Simulation summary

Compound  Space group  Functional  Remark  Result
double perovskite Ba₂InTaO₆  -  r2SCAN  -  volume of the unit cell 572.8 Å³; number of formula units Z 4
MoMn  Fd3̄m  PBEsol  -  unit cell volume 211.8 Å³; number of atoms in the cell 16
Cs2Pb(TeO3)2  R-3m  r2SCAN  -  cell volume (hexagonal axes, 33 atoms) 734.2 Å³; volume per atom 22.25 Å³
rutile VO₂  -  PET-OMat-S (machine-learned potential)  doubtful: it relaxed to a cell whose proportions differ from the given one's by over 8%  volume of the unit cell 61.82 Å³; number of formula units Z 2
MgNiIr  Imma  r2SCAN  -  unit-cell volume 173.4 Å³; number of atoms in the cell 12
Pb₃Zr₂Se₇  I4/mmm  SevenNet-0 (machine-learned potential)  -  unit-cell volume 692.8 Å³; number of formula units Z 2
Sn₂Sb  R3̄m  r2SCAN+rVV10  -  unit cell volume (hexagonal axes) 606.8 Å³; number of atoms in the cell 18
Li₂ZnSe₂  Pmm2  r2SCAN+rVV10  -  unit cell volume 490.0 Å³; number of atoms in the cell 25
C₇H₄Br₂Se  P2₁/m  rVV10  -  unit cell volume (Z = 2) 396.6 Å³
In3Al5P6Bi2  R3m  PET-MAD-S 1.6 (machine-learned potential)  -  volume of the unit cell (hexagonal axes, 48 atoms) 1197 Å³
GeO₂  P1  MACE-MPA-0 (machine-learned potential)  -  unit cell volume 242.5 Å³; number of formula units Z 4; volume per atom 20.21 Å³
CsRbLi₂SiO₄  P1̄  r2SCAN  -  unit cell volume 267.9 Å³; number of atoms in the cell 18
ScHf₂NiCu₂Al₃  Amm2  r2SCAN  -  cell volume (18 atoms) 287.5 Å³
CuInGa₄Se₈  P4̄2m  r2SCAN  -  unit-cell volume (Z = 1) 345.3 Å³
MgAs2Se4  C2/m  r2SCAN  -  volume of the unit cell 331.0 Å³; number of atoms in the cell 14
Ni3Sn-type Ti₃In  -  PET-OMat-S (machine-learned potential)  -  unit cell volume (8 atoms) 145.5 Å³